First-principles data

crystal & space group & functional & result \\
\hline
Mo5Te7Se3 & Cm & r²SCAN+rVV10 & cell volume 735.0 Å³; number of atoms in the cell 30; volume per atom 24.50 Å³ \\
Ba3BiMnF5 & R-3m & r²SCAN & unit-cell volume (hexagonal axes) 1365 Å³; number of formula units Z 6 \\
ZrTi3N & Cm & r²SCAN & unit cell volume 157.3 Å³; number of atoms in the cell 10; volume per atom 15.73 Å³ \\
NiGaAlO4 & P4_122 & r²SCAN & conventional cell volume (28 atoms) 269.1 Å³ \\
NbOs3 & Pm-3m & GGA-PBEsol & volume of the conventional unit cell (4 atoms) 58.83 Å³; volume per atom 14.71 Å³ \\
In3P2As & P3m1 & GGA-PBE & unit cell volume (Z = 1) 163.8 Å³; volume per atom 27.29 Å³ \\
C54-TiSi2 & - & PET-MAD-S 1.6 (machine-learned potential) & unit cell volume 332.5 Å³; number of atoms in the cell 24 \\
KSrPuBr6 & P-31c & r²SCAN+rVV10 & volume of the conventional unit cell 680.4 Å³; number of formula units Z 2 \\